Calculated properties

## Cd1 Se1 (R3m)
SCAN+rVV10 results
unit-cell volume (hexagonal axes, Z = 15): 851.6 Å³

## B8 Cr1 Fe1 (C2/m)
DFT (PBE) results
cell volume V: 147.2 Å³
number of atoms in the cell: 20
volume per atom: 7.359 Å³

## ZnAl (R-3m)
PET-MAD-S 1.6 (machine-learned potential) results
unit cell volume (hexagonal axes): 91.09 Å³
number of formula units Z: 3

## Sr2TiPbO6 (P4/mmm)
PET-OMAD-S (machine-learned potential) results
unit-cell volume (10 atoms): 134.2 Å³
volume per atom: 13.42 Å³

## As2 Ba1 Cu2 (I4/mmm)
DFT (PBEsol) results
cell volume: 198.4 Å³
number of formula units Z: 2

## O3 W1 (Pnma)
r2SCAN meta-GGA results
unit-cell volume (16 atoms): 207.0 Å³

## La2 Pd4 Ru3 (Fmmm)
MACE-MPA-0 (machine-learned potential) results
unit cell volume: 675.4 Å³
number of atoms in the cell: 36
volume per atom: 18.76 Å³

## cotunnite-type BaH<sub>2</sub>
r2SCAN meta-GGA results
unit cell volume: 222.0 Å³
number of atoms in the cell: 12

## Al2 P1 Sb1 (P3m1)
DFT (PBEsol) results
volume of the unit cell: 97.90 Å³
number of formula units Z: 1

## In2 S5 Si1 (P2<sub>1</sub>/c)
r2SCAN+rVV10 results
unit cell volume: 925.8 Å³
number of atoms in the cell: 32
volume per atom: 28.93 Å³

## Ag1 Cu3 Mg2 (R-3m)
DFT-LDA results
volume of the unit cell (hexagonal axes, 18 atoms): 261.6 Å³
volume per atom: 14.53 Å³

## rock salt ZnO
DFT (PBEsol) results
unit cell volume: 78.08 Å³
number of formula units Z: 4

## Au2 Co1 Sn4 (P-1)
SevenNet-0 (machine-learned potential) results
volume of the unit cell: 156.5 Å³
number of formula units Z: 1

## Si1 Te4 Tl2 Zn1 (I-42m)
r2SCAN meta-GGA results
conventional cell volume: 501.8 Å³
number of formula units Z: 2

## KH2PO4 (Fdd2)
r2SCAN+rVV10 results
unit-cell volume (64 atoms): 752.0 Å³
volume per atom: 11.75 Å³

## Au2 Ta1 (Immm)
HSE06 hybrid DFT results
unit-cell volume: 102.5 Å³
number of formula units Z: 2